C₇H₁₂NO₅P (space group P1̄, no. 2) by r²SCAN+rVV10 => n(C 2p) per atom summed over filled states 2.8, occupied C 2p band centre relative to the VBM -4.79 eV, n(H 1s) per atom summed over filled states 0.6, occupied H 1s band centre relative to the VBM -6.33 eV, n(P 3p) per atom summed over filled states 1.1, occupied P 3p band centre relative to the VBM -6.24 eV
In₃Au₂IrZr₂Hf (space group Amm2, no. 38) by DFT (r2SCAN) => n(Hf 5d) per atom summed over filled states 2.9, occupied Hf 5d band center relative to the Fermi level -2.31 eV, n(Zr 4d) per atom summed over filled states 3.0, occupied Zr 4d band center relative to the Fermi level -2.02 eV, n(Ir 5d) per atom summed over filled states 8.0, occupied Ir 5d band center relative to the Fermi level -2.86 eV
Ni7Ge2Si (space group I4/mmm) by DFT (r2SCAN) => n(Si 3p) per atom summed over filled states 3.1, occupied Si 3p band center relative to the Fermi level -4.95 eV
Al2Np2O5 (space group P4/mmm) by r²SCAN+U => n(O 2p) per atom summed over filled states 5.0, occupied O 2p band centre relative to the VBM -6.05 eV
Ce₂SrPN₅ (space group I4/mcm, no. 140) by DFT (r2SCAN) => n(N 2p) per atom summed over filled states 4.1, occupied N 2p band centre relative to the VBM -2.69 eV
PdAg₃F₈ (space group C222, no. 21) by DFT (r2SCAN) => n(Ag 4d) per atom summed over filled states 9.7, occupied Ag 4d band center relative to the Fermi level -1.96 eV, n(Pd 4d) per atom summed over filled states 7.6, occupied Pd 4d band center relative to the Fermi level -5.02 eV, n(F 2p) per atom summed over filled states 5.6, occupied F 2p band center relative to the Fermi level -4.46 eV
SmCH (space group C2/m, no. 12) by DFT (r2SCAN) => n(Sm 5d) per atom summed over filled states 2.0, occupied Sm 5d band center relative to the Fermi level -3.46 eV, n(C 2p) per atom summed over filled states 3.0, occupied C 2p band center relative to the Fermi level -4.83 eV, n(H 1s) per atom summed over filled states 1.2, occupied H 1s band center relative to the Fermi level -4.39 eV
Ni₅HfP (space group P4/mmm, no. 123) by DFT (r2SCAN) => n(Hf 5d) per atom summed over filled states 3.2, occupied Hf 5d band center relative to the Fermi level -3.47 eV, n(Ni 3d) per atom summed over filled states 8.8, occupied Ni 3d band center relative to the Fermi level -2.51 eV, n(P 3p) per atom summed over filled states 3.9, occupied P 3p band center relative to the Fermi level -5.83 eV
Ga₂SrSe₄ (space group Cccm, no. 66) by r²SCAN+rVV10 => n(Ga 4s) per atom summed over filled states 1.0, occupied Ga 4s band centre relative to the VBM -6.64 eV, n(Ga 4p) per atom summed over filled states 1.7, n(Se 4p) per atom summed over filled states 4.7, occupied Se 4p band centre relative to the VBM -1.86 eV
RbCs₄Br₅ (space group I4/mmm, no. 139) by r²SCAN+rVV10 => n(Cs 5p) per atom summed over filled states 6.0, occupied Cs 5p band centre relative to the VBM -6.22 eV, n(Rb 4p) per atom summed over filled states 6.0, occupied Rb 4p band centre relative to the VBM -8.89 eV, n(Br 4p) per atom summed over filled states 5.8, occupied Br 4p band centre relative to the VBM -0.30 eV
Sc3CuSn3 (space group C2/m) by DFT (r2SCAN) => n(Sc 3d) per atom summed over filled states 1.9, occupied Sc 3d band center relative to the Fermi level -1.66 eV, n(Cu 3d) per atom summed over filled states 9.7, occupied Cu 3d band center relative to the Fermi level -3.59 eV, n(Sn 5s) per atom summed over filled states 1.4, occupied Sn 5s band center relative to the Fermi level -7.87 eV
Au₃GeP₇ (space group P2₁/m, no. 11) by DFT (r2SCAN) => n(Au 5d) per atom summed over filled states 9.6, occupied Au 5d band center relative to the Fermi level -5.15 eV, n(Ge 4s) per atom summed over filled states 1.5, occupied Ge 4s band center relative to the Fermi level -9.20 eV, n(Ge 4p) per atom summed over filled states 2.6, occupied Ge 4p band center relative to the Fermi level -4.78 eV
PdPt2Zn (space group P21/m) by DFT (r2SCAN) => n(Pd 4d) per atom summed over filled states 9.4, occupied Pd 4d band center relative to the Fermi level -2.79 eV, n(Pt 5d) per atom summed over filled states 9.1, occupied Pt 5d band center relative to the Fermi level -3.04 eV, n(Zn 3d) per atom summed over filled states 10, occupied Zn 3d band center relative to the Fermi level -7.06 eV
Co₄Hf₅ (space group C2/m, no. 12) by DFT (r2SCAN) => n(Hf 5d) per atom summed over filled states 3.1, occupied Hf 5d band center relative to the Fermi level -2.30 eV, n(Co 3d) per atom summed over filled states 7.9, occupied Co 3d band center relative to the Fermi level -1.99 eV
Ga₂ZnAgSr (space group I4̄m2, no. 119) by DFT (r2SCAN) => n(Ag 4d) per atom summed over filled states 9.8, occupied Ag 4d band center relative to the Fermi level -5.17 eV, n(Zn 3d) per atom summed over filled states 10, occupied Zn 3d band center relative to the Fermi level -7.35 eV, n(Ga 4s) per atom summed over filled states 1.4, occupied Ga 4s band center relative to the Fermi level -6.32 eV
Fe₂Mn₃SiC (space group Cmcm, no. 63) by DFT (r2SCAN) => n(C 2p) per atom summed over filled states 3.6, occupied C 2p band center relative to the Fermi level -5.13 eV